Calculated properties

## trigonal Ba2Au in P-3m1, no. 164, applied [11-20]–[0001] shear of +4.5%
PET-OMat-S (machine-learned potential) results
lowest optical phonon frequency at Γ (imaginary shown as negative): 55.58 cm⁻¹